Calculated properties

Q: What does r2SCAN+U shifted to the HSE06 gap give for V$_2$SbO$_6$ (space group No. 102)?
A: The n$_o$(589 nm) is 2.25 and the refractive index along the c axis at 589 nm is 2.65.

Task: estimate the r2SCAN+rVV10 result for CuHg2GaTe4 (space group I-42m).
Answer: bulk modulus K 49 GPa

Task: estimate the r²SCAN result for Co$_4$CuS$_8$ (space group No. 216).
Answer: plasma frequency 2.29 eV, root-mean-square Fermi velocity 2.19 ×10⁵ m/s and ρ$_0$ × λ 23.7 ×10⁻¹⁶ Ω m²

Q: What does HSE06 + spin-orbit coupling give for electrons in marcasite FeS2 (space group Pnnm)?
A: The (S²σ/τ)_max at T = 300 K is 8.1 ×10¹⁰ W/(m K² s).

Q: What does r2SCAN with HSE06 band edges give for arsenic on the oxygen site in ordered Hf$_{0.5}$Zr$_{0.5}$O$_2$ (space group No. 4) (at (0.43, 0.14, 0.37), Wyckoff 2a) (remark: further charges may be stable)?
A: The ZPL (h⁺ capture at q = -1) is 3.28 eV, the mean phonon energy E$_{ph}$ for capture of a hole by the -1 charge state is 58 meV and the photoluminescence peak energy for radiative recombination of a valence-band hole with the defect in charge state -1 is 2.39 eV.

Task: estimate the r²SCAN result for CrAl$_6$Ca$_4$O$_{16}$ (space group No. 82) (remark: without LO-TO splitting).
Answer: highest Γ-point phonon frequency 957 cm⁻¹

Task: estimate the r2SCAN+rVV10 result for RuTlK$_2$Br$_6$ (space group No. 2).
Answer: cell volume per atom 32.3 Å³ per atom

Task: estimate the r²SCAN result for Ga$_2$ZnIr$_2$TiLi$_2$ (space group No. 115).
Answer: maximum ρλ over the transport axes 20.5 ×10⁻¹⁶ Ω m²

Task: estimate the r2SCAN+rVV10 with HSE06 band edges result for the aluminum vacancy in AlZnSbTe (space group No. 160) (remark: further charges may be stable).
Answer: spectral width of the emission at T = 300 K (h⁺ capture, initial q = -3) 0.23 eV

Task: estimate the r²SCAN result for Y4Ga2Sn5 (space group P2/m).
Answer: elastic constant C$_{46}$ 0.5 GPa

Q: What does r²SCAN give for ordered Ba$_{0.5}$Ca$_{0.5}$Zn$_5$ (space group No. 47)?
A: The ε″ (interband, 0.5 eV) is 100, the ε″ (interband, 0.75 eV) is 39, the ε″ (interband, 1 eV) is 29, the ε″ (interband, 1.25 eV) is 26, the ε″ (interband, 1.5 eV) is 29 and the ε″ (interband, 2 eV) is 26.

Task: estimate the r²SCAN result for Ca3IrAl3Ge2 (space group P-62m).
Answer: optical dielectric constant (real part, 633 nm) 6.0 and imaginary relative permittivity (2nk) at 633 nm 16

Q: What does r²SCAN give for HfMo2O8 (space group P213)?
A: The shear modulus is 32 GPa and the modulus of elasticity is 87 GPa.

Task: estimate the r²SCAN result for CoBa$_2$N$_2$ (space group No. 139).
Answer: electric field gradient (EFG) V$_{zz}$ at barium nuclei 12.1 ×10²¹ V/m², quadrupole asymmetry parameter for barium 0.04, modulus of the barium nuclear quadrupole coupling e²Qq/h 69.3 MHz, highest pure quadrupole resonance frequency of barium 34.6 MHz, electric field gradient (EFG) V$_{zz}$ at cobalt nuclei -25.9 ×10²¹ V/m² and quadrupole asymmetry parameter for cobalt 0.01

Task: estimate the r²SCAN result for Zn$_3$YN$_3$ (space group No. 194) (remark: without LO-TO splitting).
Answer: highest Γ-point phonon frequency 627 cm⁻¹

Q: What does r²SCAN give for La2CoNiSn4 (space group Amm2)?
A: The cell volume per atom is 23.7 Å³ per atom.

Q: What does r²SCAN give for ZnBiF$_6$ (space group No. 163)?
A: The electric field gradient (EFG) V$_{zz}$ at bismuth nuclei is -4.97 ×10²¹ V/m², the quadrupole asymmetry parameter for bismuth is 0.00, the modulus of the bismuth nuclear quadrupole coupling e²Qq/h is 50.7 MHz, the highest pure quadrupole resonance frequency of bismuth is 8.45 MHz, the electric field gradient (EFG) V$_{zz}$ at zinc nuclei is -1.69 ×10²¹ V/m² and the quadrupole asymmetry parameter for zinc is 0.00.

Q: What does r²SCAN give for Zr2SbAs (space group R3m)?
A: The formation enthalpy is -1.09 eV atom⁻¹.

Q: What does HSE06 give for MgCuCaF$_6$ (space group No. 163)?
A: The calculated energy band gap is 4.45 eV.

Q: What does HSE06 give for V$_3$Sr$_5$O$_{13}$ (space group No. 176)?
A: The calculated minimum vertical gap between the valence and conduction bands is 3.50 eV.

Q: What does PBEsol+DMFT give for Ni3Ge4 (space group R-3m)?
A: The highest long-lived on-site d-electron moment in the paramagnetic (PM) phase is 0.042 μB, the largest instantaneous d-electron local moment is 0.995 μB and the quasiparticle mass renormalisation is 1.142.

Q: What does HSE06 give for the tungsten–vacancy complex (W$_{\mathrm{In}}$–V$_{\mathrm{Zn}}$) in IGZO (InGaZnO$_4$) (space group No. 10) (chemically ordered alloy) (remark: W_In(+3) may not be converged)?
A: The pair binding energy (positive = bound) for (W$_{\mathrm{In}}$-V$_{\mathrm{Zn}}$)$^{+2}$ formed from W$_{\mathrm{In}}^{+3}$ + V$_{\mathrm{Zn}}^{-1}$ is 1.64 eV and the pair binding energy (positive = bound) for (W$_{\mathrm{In}}$-V$_{\mathrm{Zn}}$)$^{+1}$ formed from W$_{\mathrm{In}}^{+3}$ + V$_{\mathrm{Zn}}^{-2}$ is 2.39 eV.

Task: estimate the r2SCAN with HSE06 band edges result for tellurium on the antimony site in valentinite (antimony trioxide).
Answer: ZPL (h⁺ capture at q = -3) 1.88 eV, E$_{rel}$ (h⁺ capture at q = -3) 0.76 eV, mean phonon energy E$_{ph}$ for capture of a hole by the -3 charge state 46 meV, classical barrier for nonradiative hole capture in charge state -3 0.41 eV, photoluminescence peak energy for radiative recombination of a valence-band hole with the defect in charge state -3 1.12 eV and spectral width of the emission at T = 300 K (h⁺ capture, initial q = -3) 0.52 eV

Task: estimate the r2SCAN+rVV10 result for CuBa$_2$ (space group No. 62).
Answer: cohesive energy (E$_{coh}$) 2.85 eV atom⁻¹ and density ρ 4.27 g/cm^3

Q: What does r²SCAN give for Hf6AuSn2 (space group P-62m)?
A: The ε″ (interband, 3 eV) is 12 and the ε″ (interband, 5 eV) is 9.3.

Q: What does r2SCAN+rVV10 give for Zr$_2$SiAsTe$_2$ (space group No. 115)?
A: The ε″ (interband, 3 eV) is 15 and the ε″ (interband, 5 eV) is 12.

Q: What does spin-polarised G0W0@HSE06 (with r2SCAN+U's spin-orbit coupling added) give for orthorhombic CrVO4 (space group Cmcm)?
A: The conduction band edge spin splitting (HSE06+G0W0 with SOC) is 0.00 eV, the SOC-corrected G₀W₀ bandgap (HSE06 starting point) is 4.17 eV and the E(lowest empty d) − E$_{CBM}$ (G₀W₀/HSE06 + SOC) is 0.00 eV.

Q: What does r2SCAN+rVV10 give for a-Al$_{0.64}$La$_{0.18}$Y$_{0.18}$O$_x$ (remark: a learned potential made the glass)?
A: The density ρ is 4.27 g/cm^3.

Task: estimate the MS-PBEl result for infinite-layer CuCaO$_2$ ((110) biaxial strain, ε = -0.8%).
Answer: electronic DOS in a window of about ±0.2 eV centered on the Fermi energy 0.173 states/eV per atom, Fermi velocity averaged over the Fermi surface 6.885 10⁵ m/s, energy difference ΔE with respect to the unstrained lattice 1.556 meV per atom and avg. in-plane stress (+ = tension) -2.214 GPa

Task: estimate the r2SCAN+rVV10 result for AgKSe (space group No. 129).
Answer: bulk modulus K 34 GPa

Task: estimate the optB88-vdW result for Au$_4$CaSb$_2$ (space group No. 166).
Answer: formation enthalpy -0.23 eV atom⁻¹

Task: estimate the r²SCAN result for Mg$_2$ScY (space group No. 123).
Answer: shear modulus 22.3 GPa, modulus of elasticity 58.0 GPa, lateral contraction ratio ν 0.30, density ρ 2.97 g/cm^3, incompressibility K 48.2 GPa and elastic anisotropy index Aᵁ 8.7